compound; symmetry; case; theory; remark; result; lab value
rhombohedral Sr3MgPt8; R3m; -; r²SCAN; -; "real permittivity ε′ at 633 nm -6.8; imaginary part of the relative permittivity at 633 nm 19"; -
hexagonal YCuIn; P-62m; neutral V_In, at the In-rich extreme; r²SCAN; ends as Cu on In's site beside a vacancy of Cu; "defect formation energy without geometry optimisation 2.57 eV; ΔM_net 0.0 μB"; -
tetragonal CrSb2F; I4/mmm; -; r²SCAN; -; heat of formation -0.49 eV per atom; -
tetragonal Ag2InGaTe4; I-4; mobile holes (h⁺); r2SCAN + SOC; The undoped crystal's own electrons and holes change the coefficient by 10 μV/K or more up to 10¹⁸ per cm³ at 600 K and up to 10¹⁹ at 900 K, and the second set's often at heavier doping and lower temperature too. Those values hang on the gap, and on giving electrons and holes the same relaxation time. r2SCAN usually makes a gap too narrow. HSE06 gives these bands a gap of 0.93 eV; "thermopower S with 1e+18 carriers/cm³ at 900 K 76 uV/K; thermopower S with 1e+19 carriers/cm³ at 900 K 402 uV/K; thermopower S with 1e+20 carriers/cm³ at 900 K 232 uV/K; thermopower S with 1e+21 carriers/cm³ at 900 K 92 uV/K"; -
tetragonal Sr2Ni3RhSn4; P-4m2; -; r²SCAN; -; "NN Ni–Sn separation 2.59 Å; NN Rh–Sn separation 2.61 Å; NN Sr–Sn separation 3.40 Å"; -
tetragonal ZrIrPdGa; I-4m2; -; r²SCAN; -; "mean net atomic charge of Zr from Bader analysis 1.72 e; mean net atomic charge of Ir from Bader analysis -1.34 e; mean net atomic charge of Pd from Bader analysis -0.64 e; mean net atomic charge of Ga from Bader analysis 0.26 e"; -
P42/mnm RuO2(100) on Pm-3m CsPbCl3(110); -; -; r2SCAN+rVV10; this method failed a lab check: work of separation; ideal work of separation 0.86 J/m^2; -
trigonal YbZn2As2; P-3m1; -; r²SCAN; -; "D_calc 7.42 g cm⁻³; E_hull (compound itself excluded from the hull) -69 meV/atom; atomization energy per atom 2.94 eV per atom"; -
2H-WSe2; -; H_Se; r2SCAN+rVV10 with HSE06 band edges; -; "ZPL (h⁺ capture at q = -1) 1.01 eV; E_rel (h⁺ capture at q = -1) 0.19 eV; average phonon energy for hole capture in charge state -1 55 meV; classical hole capture barrier from the configuration coordinate diagram (initial charge -1) 0.91 eV; free-to-bound emission peak (radiative hole capture, initial q = -1) 0.82 eV; emission FWHM at 300 K for hole capture in charge state -1 0.27 eV"; -
PbCo3(CO3)4; R32; -; r2SCAN+U; -; "hole effective density of states (Nv) at 300 K 1.3e+20 per cm³; energy separation to the next valence band of the same spin 0.10 eV; energy distance to the opposite-spin VBM 0.11 eV"; -
rhombohedral Sc2GeTe; R-3m; -; r²SCAN; -; "electric field gradient (EFG) Vzz at scandium nuclei 0.21 ×10²¹ V/m²; asymmetry parameter of the electric field gradient at Sc 0.00; abs(CQ) for Sc 1.14 MHz; maximum scandium nuclear quadrupole resonance (NQR) frequency 0.244 MHz; electric field gradient (EFG) Vzz at germanium nuclei 0.16 ×10²¹ V/m²; asymmetry parameter of the electric field gradient at Ge 0.00"; -
Tl2O3; Ia-3; -; revPBE; -; calculated electronic band gap 0.00 eV; band gap 1.4 eV (degenerate n-type)